PET-OMat-S (machine-learned potential) predicts that Ag2CdGeS3Se in Cm has a cell volume V of 391.3 Å³ and a number of atoms in the cell of 16.